First-principles data

Q: What does r²SCAN give for ZrPt$_{2}$O$_{6}$ [P-31m]?
A: The Frohlich constant for electrons is 1.29, the polaronic binding energy of a conduction electron is 84 meV, the polaron-renormalized electron effective mass is 1.4 m0, the hole Fröhlich parameter α$_{h}$ is 2.34, the stabilisation energy of the hole polaron is 155 meV and the effective LO phonon energy ħω_LO is 64 meV.

Task: estimate the GGA-PBEsol result for CoRuZrP$_{2}$ [I-4m2].
Answer: electrical resistivity at 300 K 26.2 uOhm cm

Q: What does r²SCAN+D4+SOC give for InNa$_{3}$P$_{2}$ [Ibam]?
A: The effective mass of electrons is 0.16 m0.

Task: estimate the r²SCAN result for SrZn2Al5 [Immm].
Answer: interband imaginary permittivity ε″ at 0.5 eV 56, interband imaginary permittivity ε″ at 0.75 eV 65, interband imaginary permittivity ε″ at 1 eV 54, interband imaginary permittivity ε″ at 1.25 eV 50, interband imaginary permittivity ε″ at 1.5 eV 39 and interband imaginary permittivity ε″ at 2 eV 40

Task: estimate the r²SCAN result for ZnCuP [R3m].
Answer: solar absorptance of an opaque sample 62 %, daylight transmittance of a 10 nm film 39 %, width of the photon-energy range with hyperbolic dispersion 0.00 eV and average interband ε₂ between 800 and 2500 nm 2.3

Task: estimate the LDA result for BiHgNaBr$_{3}$Cl$_{3}$ [P1].
Answer: hole conductivity effective mass (directional harmonic mean) 1.941 m0

Q: What does r²SCAN give for Pd$_{7}$Co$_{2}$Te$_{6}$ [C2]?
A: The max. atomic moment is 1.64 Bohr magnetons and the E(lowest non-FM order) − E(FM) is -16 meV per magnetic atom.

Q: What does r²SCAN give for Ga$_{4}$In$_{4}$Mg [I4/mmm]?
A: The density of electronic states g(E) within roughly 0.4 eV on either side of the Fermi level is 0.380 states/eV per atom.

Task: estimate the r²SCAN+rVV10 result for Hg$_{2}$SiSe$_{4}$ [I-42m].
Answer: density 6.46 g cm⁻³, energy relative to competing phases 15 meV/atom and cohesive energy per atom 2.80 eV/atom

Task: estimate the HSE06+D3 result for Ni$_{3}$Ta [P2$_{1}$/m].
Answer: spin magnetic moment of Ni 0.00 Bohr magnetons

Task: estimate the r²SCAN result for the (110) surface of Zr3Zn3C [Fd-3m] (ending in Zn over 2 Zr).
Answer: E$_{vac}$ − E$_{F}$ 3.65 eV

Task: estimate the r²SCAN result for Ti2Ir2PdCuAl2 [P-4m2].
Answer: wavelength of the reflectance dip 440 nm and reflectivity at the dip wavelength 38 %

Q: What does r²SCAN+U give for V$_{2}$GaO$_{5}$ [P-1]?
A: The density is 5.09 g cm⁻³ and the energy relative to competing phases is 1 meV/atom.

Task: estimate the r²SCAN+rVV10 result for the Fd-3m ScNi$_{2}$ (100)/Fm-3m RbBr (100) interface.
Answer: shortest interatomic distance across the interface 2.74 angstrom and interface dipole Δ 1.48 eV

Q: What does HSE give for CaCu(SeO$_{3}$)$_{2}$ (calcium copper selenite) [C2/c]?
A: The calculated band gap is 3.95 eV.

Q: What does r²SCAN give for Ga$_{4}$In$_{3}$MgSr$_{2}$ [P-4m2]?
A: The principal component of the electric field gradient at the strontium site is 1.89 ×10²¹ V/m², the electric field gradient asymmetry η at the strontium nucleus is 0.84, the magnitude of the Sr quadrupole coupling constant is 14.0 MHz, the highest-frequency Sr NQR line is 2.19 MHz, the principal component of the electric field gradient at the magnesium site is -1.11 ×10²¹ V/m² and the electric field gradient asymmetry η at the magnesium nucleus is 0.00.